{"formula": "Ag8SF6", "sg": "R-3", "case": "free carriers (electrons)", "xc": "r2SCAN with spin–orbit coupling", "remark": "The undoped crystal's own electrons and holes change the coefficient by 10 μV/K or more up to 10¹⁹ per cm³ at 600 K and up to 10¹⁹ at 900 K, and the second set's often at heavier doping and lower temperature too. Those values hang on the gap, and on giving electrons and holes the same relaxation time. r2SCAN usually makes a gap too narrow. HSE06 gives these bands a gap of 1.08 eV", "peak relaxation-time-normalized power factor at room temperature [×10¹⁰ W/(m K² s)]": 2.4, "peak relaxation-time-normalized power factor at 600 K [×10¹⁰ W/(m K² s)]": 6.9, "peak relaxation-time-normalized power factor at 900 K [×10¹⁰ W/(m K² s)]": 13}
{"formula": "PdPbF4", "sg": "I4/mcm", "case": "hole transport", "xc": "r2SCAN with spin–orbit coupling", "remark": "The undoped crystal's own electrons and holes change the coefficient by 10 μV/K or more up to 10¹⁹ per cm³ at 900 K, and the second set's often at heavier doping and lower temperature too. Those values, of which some even have their sign reversed, hang on the gap, and on giving electrons and holes the same relaxation time. r2SCAN usually makes a gap too narrow. HSE06 gives these bands a gap of 2.87 eV; The holes are so heavy that they may hop rather than move in bands, which the calculation assumes", "peak relaxation-time-normalized power factor at room temperature [×10¹⁰ W/(m K² s)]": 6.8, "peak relaxation-time-normalized power factor at 600 K [×10¹⁰ W/(m K² s)]": 8.1, "peak relaxation-time-normalized power factor at 900 K [×10¹⁰ W/(m K² s)]": 7.8}
{"formula": "SnO (tin(II) oxide)", "sg": "Pca2_1", "case": "free carriers (electrons)", "xc": "HSE06 with spin–orbit coupling", "maximum power factor per unit relaxation time (PF/τ) for Seebeck magnitudes ≥ 100 μV/K at room temperature [×10¹⁰ W/(m K² s)]": 11, "maximum power factor per unit relaxation time (PF/τ) for Seebeck magnitudes ≥ 100 μV/K at 600 K [×10¹⁰ W/(m K² s)]": 42}
{"formula": "SnHgAg2SeS3", "sg": "Cm", "case": "free carriers (electrons)", "xc": "r2SCAN with spin–orbit coupling", "remark": "The undoped crystal's own electrons and holes change the coefficient by 10 μV/K or more up to 10¹⁸ per cm³ at 600 K and up to 10¹⁹ at 900 K, and the second set's often at heavier doping and lower temperature too. Those values hang on the gap, and on giving electrons and holes the same relaxation time. r2SCAN usually makes a gap too narrow. HSE06 gives these bands a gap of 0.83 eV", "maximum power factor per unit relaxation time (PF/τ) for Seebeck magnitudes ≥ 100 μV/K at 900 K [×10¹⁰ W/(m K² s)]": 5.4}
{"formula": "ordered BeSnAs1.5P0.5", "sg": "C2", "case": "hole transport", "xc": "HSE06 with spin–orbit coupling", "maximum power factor per unit relaxation time (PF/τ) for Seebeck magnitudes ≥ 100 μV/K at room temperature [×10¹⁰ W/(m K² s)]": 6.0, "maximum power factor per unit relaxation time (PF/τ) for Seebeck magnitudes ≥ 100 μV/K at 600 K [×10¹⁰ W/(m K² s)]": 23, "maximum power factor per unit relaxation time (PF/τ) for Seebeck magnitudes ≥ 100 μV/K at 900 K [×10¹⁰ W/(m K² s)]": 51}
{"formula": "post-perovskite MgGeO3", "sg": "Cmcm", "case": "holes", "xc": "HSE06 with spin–orbit coupling", "peak relaxation-time-normalized power factor at room temperature [×10¹⁰ W/(m K² s)]": 19, "peak relaxation-time-normalized power factor at 600 K [×10¹⁰ W/(m K² s)]": 53, "peak relaxation-time-normalized power factor at 900 K [×10¹⁰ W/(m K² s)]": 70}
{"formula": "GaAuHf", "sg": "P-6m2", "case": "free carriers (electrons)", "xc": "r2SCAN with spin–orbit coupling", "remark": "The undoped crystal's own electrons and holes change the coefficient by 10 μV/K or more up to 10²¹ per cm³ at 300 K, up to 10²¹ at 600 K and up to 10²¹ at 900 K, and the second set's often at heavier doping and lower temperature too. Those values hang on the overlap, and on giving electrons and holes the same relaxation time. HSE06 gives these bands no gap", "peak relaxation-time-normalized power factor at room temperature [×10¹⁰ W/(m K² s)]": 2.9, "peak relaxation-time-normalized power factor at 600 K [×10¹⁰ W/(m K² s)]": 5.3, "peak relaxation-time-normalized power factor at 900 K [×10¹⁰ W/(m K² s)]": 5.1}
{"formula": "cubic zirconium pyrovanadate", "sg": "Pa-3", "case": "hole transport", "xc": "HSE06 with spin–orbit coupling", "remark": "The holes are so heavy that they may hop rather than move in bands, which the calculation assumes", "peak relaxation-time-normalized power factor at room temperature [×10¹⁰ W/(m K² s)]": 14}
{"formula": "WO5Se", "sg": "Cc", "case": "hole transport", "xc": "r2SCAN with spin–orbit coupling", "peak relaxation-time-normalized power factor at room temperature [×10¹⁰ W/(m K² s)]": 13, "peak relaxation-time-normalized power factor at 600 K [×10¹⁰ W/(m K² s)]": 20, "peak relaxation-time-normalized power factor at 900 K [×10¹⁰ W/(m K² s)]": 23}
{"formula": "tetragonal strontium bismuth tantalum oxide", "case": "free carriers (electrons)", "xc": "r2SCAN with spin–orbit coupling", "peak relaxation-time-normalized power factor at room temperature [×10¹⁰ W/(m K² s)]": 6.5, "peak relaxation-time-normalized power factor at 600 K [×10¹⁰ W/(m K² s)]": 16, "peak relaxation-time-normalized power factor at 900 K [×10¹⁰ W/(m K² s)]": 25}
{"formula": "Cd2P3I", "sg": "C2/c", "case": "hole transport", "xc": "r2SCAN with spin–orbit coupling", "peak relaxation-time-normalized power factor at room temperature [×10¹⁰ W/(m K² s)]": 10, "peak relaxation-time-normalized power factor at 600 K [×10¹⁰ W/(m K² s)]": 27, "peak relaxation-time-normalized power factor at 900 K [×10¹⁰ W/(m K² s)]": 38}
{"formula": "K3Rh(C2O4)2Cl2·4H2O", "sg": "C2/m", "case": "electrons", "xc": "HSE06 with spin–orbit coupling", "remark": "The electrons are so heavy that they may hop rather than move in bands, which the calculation assumes", "peak relaxation-time-normalized power factor at room temperature [×10¹⁰ W/(m K² s)]": 6.3, "peak relaxation-time-normalized power factor at 600 K [×10¹⁰ W/(m K² s)]": 6.0, "peak relaxation-time-normalized power factor at 900 K [×10¹⁰ W/(m K² s)]": 4.8}
{"formula": "SnP2O7", "sg": "P-1", "case": "electrons", "xc": "HSE06 with spin–orbit coupling", "peak relaxation-time-normalized power factor at room temperature [×10¹⁰ W/(m K² s)]": 3.3, "peak relaxation-time-normalized power factor at 600 K [×10¹⁰ W/(m K² s)]": 8.8, "peak relaxation-time-normalized power factor at 900 K [×10¹⁰ W/(m K² s)]": 15}
{"formula": "CuBi2AgO2Se2", "sg": "P-4m2", "case": "free carriers (electrons)", "xc": "r2SCAN with spin–orbit coupling", "remark": "The undoped crystal's own electrons and holes change the coefficient by 10 μV/K or more up to 10¹⁸ per cm³ at 600 K and up to 10¹⁹ at 900 K, and the second set's often at heavier doping and lower temperature too. Those values hang on the gap, and on giving electrons and holes the same relaxation time. r2SCAN usually makes a gap too narrow. HSE06 gives these bands a gap of 0.83 eV", "peak relaxation-time-normalized power factor at room temperature [×10¹⁰ W/(m K² s)]": 3.3, "peak relaxation-time-normalized power factor at 600 K [×10¹⁰ W/(m K² s)]": 12, "peak relaxation-time-normalized power factor at 900 K [×10¹⁰ W/(m K² s)]": 30}
{"formula": "AlGeS", "sg": "R-3m", "case": "hole transport", "xc": "HSE06 with spin–orbit coupling", "maximum power factor per unit relaxation time (PF/τ) for Seebeck magnitudes ≥ 100 μV/K at room temperature [×10¹⁰ W/(m K² s)]": 4.2, "maximum power factor per unit relaxation time (PF/τ) for Seebeck magnitudes ≥ 100 μV/K at 600 K [×10¹⁰ W/(m K² s)]": 11}
{"formula": "LaSeF", "sg": "P63/mmc", "case": "electrons", "xc": "r2SCAN with spin–orbit coupling", "peak relaxation-time-normalized power factor at room temperature [×10¹⁰ W/(m K² s)]": 2.7, "peak relaxation-time-normalized power factor at 600 K [×10¹⁰ W/(m K² s)]": 7.3}
{"formula": "tetragonal indium(II) telluride", "case": "free carriers (electrons)", "xc": "HSE06 with spin–orbit coupling", "peak relaxation-time-normalized power factor at room temperature [×10¹⁰ W/(m K² s)]": 13, "peak relaxation-time-normalized power factor at 600 K [×10¹⁰ W/(m K² s)]": 39, "peak relaxation-time-normalized power factor at 900 K [×10¹⁰ W/(m K² s)]": 69}
{"formula": "Nb3Sc11O24", "sg": "P1", "case": "free carriers (electrons)", "xc": "HSE06 with spin–orbit coupling", "remark": "The electrons are so heavy that they may hop rather than move in bands, which the calculation assumes", "peak relaxation-time-normalized power factor at room temperature [×10¹⁰ W/(m K² s)]": 3.2, "peak relaxation-time-normalized power factor at 600 K [×10¹⁰ W/(m K² s)]": 3.0, "peak relaxation-time-normalized power factor at 900 K [×10¹⁰ W/(m K² s)]": 2.5}
{"formula": "DyCu4In", "sg": "F-43m", "case": "holes", "xc": "r2SCAN with spin–orbit coupling", "remark": "The undoped crystal's own electrons and holes change the coefficient by 10 μV/K or more up to 10²¹ per cm³ at 300 K, up to 10²¹ at 600 K and up to 10²¹ at 900 K, and the second set's often at heavier doping and lower temperature too. Those values hang on the overlap, and on giving electrons and holes the same relaxation time. r2SCAN can close a real gap. In the DFT code and without spin-orbit coupling, HSE06 gives these bands no gap", "peak relaxation-time-normalized power factor at room temperature [×10¹⁰ W/(m K² s)]": 15, "peak relaxation-time-normalized power factor at 600 K [×10¹⁰ W/(m K² s)]": 62, "peak relaxation-time-normalized power factor at 900 K [×10¹⁰ W/(m K² s)]": 95}
{"formula": "Ga2BiOF7", "sg": "Imm2", "case": "hole transport", "xc": "HSE06 with spin–orbit coupling", "peak relaxation-time-normalized power factor at room temperature [×10¹⁰ W/(m K² s)]": 32, "peak relaxation-time-normalized power factor at 600 K [×10¹⁰ W/(m K² s)]": 50, "peak relaxation-time-normalized power factor at 900 K [×10¹⁰ W/(m K² s)]": 57}
{"formula": "Ba2ZrTiO6", "sg": "Fm-3m", "case": "holes", "xc": "HSE06 with spin–orbit coupling", "peak relaxation-time-normalized power factor at room temperature [×10¹⁰ W/(m K² s)]": 36, "peak relaxation-time-normalized power factor at 600 K [×10¹⁰ W/(m K² s)]": 69, "peak relaxation-time-normalized power factor at 900 K [×10¹⁰ W/(m K² s)]": 87}
{"formula": "CdTe (cadmium(II) telluride)", "sg": "P6_422", "case": "free carriers (electrons)", "xc": "HSE06 with spin–orbit coupling", "peak relaxation-time-normalized power factor at room temperature [×10¹⁰ W/(m K² s)]": 1.1, "peak relaxation-time-normalized power factor at 600 K [×10¹⁰ W/(m K² s)]": 2.9, "peak relaxation-time-normalized power factor at 900 K [×10¹⁰ W/(m K² s)]": 5.3}
{"formula": "InVO8Se2", "sg": "Pm", "case": "free carriers (electrons)", "xc": "HSE06 with spin–orbit coupling", "peak relaxation-time-normalized power factor at room temperature [×10¹⁰ W/(m K² s)]": 14, "peak relaxation-time-normalized power factor at 600 K [×10¹⁰ W/(m K² s)]": 20, "peak relaxation-time-normalized power factor at 900 K [×10¹⁰ W/(m K² s)]": 24}
{"formula": "spinel MgY2S4", "case": "free carriers (electrons)", "xc": "r2SCAN with spin–orbit coupling", "peak relaxation-time-normalized power factor at room temperature [×10¹⁰ W/(m K² s)]": 4.1, "peak relaxation-time-normalized power factor at 600 K [×10¹⁰ W/(m K² s)]": 15, "peak relaxation-time-normalized power factor at 900 K [×10¹⁰ W/(m K² s)]": 31}